First-principles data

[r2SCAN] MoNi3 [Pmmm]: polycrystalline longitudinal sound velocity = 6.182 km s⁻¹, polycrystalline shear wave velocity = 3.122 km s⁻¹, Debye temperature from elastic constants = 459.5 K